SrPdPt2 (space group R-3m) by r2SCAN => lightness (L*) 83, CIELAB a* 0.00, CIELAB b* 6, CIELAB chroma 6
Ti4RhPd (space group Cmmm) by r2SCAN => EFG Vzz (Rh) -6.06 ×10²¹ V/m², asymmetry parameter of the electric field gradient at Rh 0.03, EFG Vzz (Pd) -5.49 ×10²¹ V/m², asymmetry parameter of the electric field gradient at Pd 0.01, magnitude of the Pd quadrupole coupling constant 87.7 MHz, Pd NQR frequency ν_NQR (highest line) 26.3 MHz
zincblende GaN, Ga_N defect, in the growth that favours it most by r2SCAN with HSE06 band edges (remark: further charges may be stable) => formation energy at the VBM for charge state +3 2.00 eV, formation energy at the VBM for charge state +2 3.00 eV, formation energy at the VBM for charge state +1 4.33 eV, formation energy at the VBM for charge state 0 6.44 eV, formation energy at the VBM for charge state -1 9.16 eV, formation energy at the VBM for charge state -2 12.85 eV
K3Y(BO3)2 (space group Pnnm) by r2SCAN => average vibrational frequency of the potassium atoms 136 1/cm, average vibrational frequency of the yttrium atoms 194 1/cm, average vibrational frequency of the boron atoms 888 1/cm, average vibrational frequency of the oxygen atoms 442 1/cm
Tl2U2TiSe6 (space group C2/m) by r2SCAN+rVV10 => spontaneous magnetization 0.22 T, spin polarization at the Fermi level 100 %
Fr2AmTe3O12 (space group R-3m) by r2SCAN => energy above the convex hull 0.0 meV atom⁻¹, density ρ 7.12 g/cc, ΔEf with SOC -1.641 eV atom⁻¹
ScZrSnC (space group P6_3mc) by r2SCAN => ρab (phonon-limited, 300 K) 12.20 μΩ·cm, phonon resistivity ρph parallel to c at T = 300 K 190.7 μΩ·cm, electron-phonon mass enhancement parameter λ 0.197, electron MFP at 300 K 13.87 nm
La4CuAu3 (space group Pmm2) by r2SCAN => elastic stiffness constant C11 84.3 GPa, elastic stiffness constant C12 53.3 GPa, elastic stiffness constant C13 50.7 GPa, elastic stiffness constant C22 94.3 GPa, elastic stiffness constant C23 56.9 GPa, elastic stiffness constant C33 88.7 GPa